Task: estimate the r2SCAN result for rhombohedral La2 Mg1 O6 Zr1 in R3̄, no. 148.
Answer: ρ_calc 6.16 g/cm^3

Task: estimate the r2SCAN+U result for triclinic Bi17 O34 W3 in P1, no. 1.
Answer: ρ_calc 8.83 g/cm^3 and energy relative to the most stable decomposition products 49 meV atom⁻¹

Task: estimate the r2SCAN result for trigonal Hf3 Hg2 N5 Pb1 Sc3 in P3m1, no. 156 (no spin).
Answer: ρ_calc 10.53 g/cm^3, energy of cohesion 5.72 eV atom⁻¹ and DOS at E_F 0.275 per eV per atom

Q: What does r2SCAN give for hexagonal C1 Co3 Sc1 Si1 in P6/mmm, no. 191?
A: The ρ_calc is 6.57 g/cm^3, the energy relative to the most stable decomposition products is 40 meV atom⁻¹, the energy of cohesion is 5.49 eV atom⁻¹ and the DOS at E_F is 0.26 per eV per atom.

Q: What does r2SCAN give for triclinic Ca1 O5 Pt2 in P1̄, no. 2 (no spin)?
A: The ρ_calc is 7.92 g/cm^3 and the energy of cohesion is 4.81 eV atom⁻¹.

Q: What does r2SCAN+U give for Lu2CrTaO7 in P4122?
A: The ρ_calc is 8.94 g/cm^3 and the energy relative to the most stable decomposition products is 37 meV atom⁻¹.

Task: estimate the r2SCAN result for CoAlSiB amorphous alloy (atomic ratio Co:Al:Si:B = 60:19:7:14) (remark: a learned potential made the glass).
Answer: density d 6.85 g/cm^3

Task: estimate the r2SCAN+rVV10 result for trigonal Ag2 Nb1 Ta1 Te5 in P3m1, no. 156.
Answer: ρ_calc 7.95 g/cm^3, energy relative to the most stable decomposition products 124 meV atom⁻¹, energy of cohesion 4.00 eV atom⁻¹ and DOS at E_F 0.49 per eV per atom

Measurements on Ca(BH4)2 (phase not stated) find a density of 1.069 g/cm³.
Task: estimate the r2SCAN result for α′-Ca(BH4)2 in I-42d.
Answer: ρ_calc 1.05 g/cm^3

Q: What does r2SCAN give for tetragonal Cu1 In1 Pd2 in P4/mmm, no. 123?
A: The ρ_calc is 10.61 g/cm^3, the average nearest-neighbour interatomic distance is 2.751 Å, the a-axis lattice constant is 4.062 Å, the lattice parameter c is 3.711 Å and the ⟨d_NN⟩ (Pd site, 12-fold coordination) is 2.791 Å.

Q: What does PBEsol give for hexagonal Ge1 Tc1 Zr1 in P6̄2m, no. 189?
A: The ρ_calc is 8.88 g/cm^3 and the DOS at E_F is 0.32 per eV per atom.

Task: estimate the r2SCAN+rVV10 result for monoclinic F10 Sb2 Sr1 in Cc, no. 9.
Answer: ρ_calc 4.57 g/cm^3

Q: What does r2SCAN give for Hg6Se4TeS in C222?
A: The ρ_calc is 7.752 g/cm^3, the average nearest-neighbour interatomic distance is 2.648 Å, the a-axis lattice constant is 6.217 Å, the cell length b is 18.59 Å, the lattice parameter c is 6.226 Å and the ⟨d_NN⟩ (Hg site, 4-fold coordination) is 2.693 Å.

Q: What does r2SCAN+U give for monoclinic Cu1 O2 Zn1 in C2/m, no. 12?
A: The ρ_calc is 6.72 g/cm^3 and the energy relative to the most stable decomposition products is 78 meV atom⁻¹.

Task: estimate the r2SCAN result for tetragonal La1 Si8 Sr3 in P4̄m2, no. 115.
Answer: ρ_calc 3.84 g/cm^3, energy relative to the most stable decomposition products 3 meV atom⁻¹, energy of cohesion 4.38 eV atom⁻¹ and DOS at E_F 0.26 per eV per atom

Q: What does PBEsol give for tetragonal Be2 Cl3 F1 in I4₁/acd, no. 142?
A: The ρ_calc is 1.75 g/cm^3 and the energy relative to the most stable decomposition products is 8 meV atom⁻¹.

Q: What does r2SCAN give for TaMoCrC in P4/nmm?
A: The ρ_calc is 10.82 g/cm^3, the energy relative to the most stable decomposition products is 25 meV atom⁻¹, the energy of cohesion is 6.50 eV atom⁻¹ and the DOS at E_F is 0.26 per eV per atom.

Q: What does r2SCAN+rVV10 give for Y3SnB in Pm-3m?
A: The ρ_calc is 5.25 g/cm^3, the energy relative to the most stable decomposition products is 62 meV atom⁻¹, the energy of cohesion is 5.17 eV atom⁻¹ and the DOS at E_F is 0.26 per eV per atom.

Q: What does r2SCAN give for Li2SnF6 in P321?
A: The ρ_calc is 4.033 g/cm^3, the average nearest-neighbour interatomic distance is 1.961 Å, the a-axis lattice constant is 8.711 Å, the lattice parameter c is 4.635 Å and the ⟨d_NN⟩ (Sn site, 6-fold coordination) is 1.974 Å.

Q: What does r2SCAN+rVV10 give for a-Si–B–O–N (26.4 at.% Si, 14.2 at.% B, 29.7 at.% O and 29.7 at.% N) (remark: a learned potential made the glass)?
A: The volumetric mass density is 2.421 g/cm^3, the Young's modulus is 121 GPa, the average cation CN is 3.63, the mean bond length is 1.617 Å and the E_form is -1.81 eV atom⁻¹.

Task: estimate the r2SCAN result for FeCoB amorphous alloy (atomic ratio Fe:Co:B = 39:33:28) (remark: a learned potential made the glass).
Answer: density d 7.62 g/cm^3

Task: estimate the r2SCAN+D4 result for C12H11BNF3 in P1.
Answer: ρ_calc 1.39 g/cm^3 and energy relative to the most stable decomposition products 439 meV atom⁻¹

Q: What does r2SCAN give for CoFeB amorphous alloy (atomic ratio Co:Fe:B = 38:38:24) (remark: a learned potential made the glass)?
A: The density d is 7.74 g/cm^3.

Q: What does r2SCAN give for monoclinic O8 Sn1 Ti3 in P2/m, no. 10?
A: The ρ_calc is 4.99 g/cm^3, the energy relative to the most stable decomposition products is 26 meV atom⁻¹ and the energy of cohesion is 6.27 eV atom⁻¹.

Task: estimate the HSE06 result for tetragonal Os4 Sn1 Ta2 Zn1 in P4/mmm, no. 123.
Answer: ρ_calc 17.61 g/cm^3 and energy relative to the most stable decomposition products -14 meV atom⁻¹

Q: What does r2SCAN+rVV10 give for Zr2WSe7 in P1?
A: The ρ_calc is 6.24 g/cm^3, the energy relative to the most stable decomposition products is 84 meV atom⁻¹ and the energy of cohesion is 5.00 eV atom⁻¹.

Experimentally, Au (Fm-3m) has a density of 19.32 g/cm³ (ccp, 293 K) and a cohesive energy of 88 kcal/mol (sublimation enthalpy).
Task: estimate the r2SCAN result for Au in Fm-3m.
Answer: ρ_calc 18.65 g/cm^3, energy of cohesion 3.42 eV atom⁻¹ and DOS at E_F 0.268 per eV per atom

Task: estimate the r2SCAN result for orthorhombic C5 Hf1 Sc1 W3 in Pmma, no. 51.
Answer: ρ_calc 12.63 g/cm^3, energy relative to the most stable decomposition products 32 meV atom⁻¹, energy of cohesion 7.68 eV atom⁻¹ and DOS at E_F 0.26 per eV per atom

Q: What does r2SCAN give for KY2CuSe4 in Cmcm?
A: The ρ_calc is 4.83 g/cm^3, the energy relative to the most stable decomposition products is -14 meV atom⁻¹ and the energy of cohesion is 4.66 eV atom⁻¹.

Q: What does r2SCAN give for ZrTi3Mn8 in P3m1?
A: The ρ_calc is 6.29 g/cm^3, the energy of cohesion is 3.93 eV atom⁻¹ and the DOS at E_F is 0.55 per eV per atom.

Task: estimate the r2SCAN+rVV10 result for a-Zn₃₁.₂Sn₈In₅.₄O₅₅.₄ (remark: a learned potential made the glass).
Answer: density d 6.07 g/cm^3

Task: estimate the r2SCAN result for tetragonal Ni2 Ti1 W5 in P4̄m2, no. 115.
Answer: ρ_calc 15.43 g/cm^3, average nearest-neighbour interatomic distance 2.498 Å, a-axis lattice constant 4.906 Å, lattice parameter c 4.850 Å and ⟨d_NN⟩ (Ti site, 14-fold coordination) 2.841 Å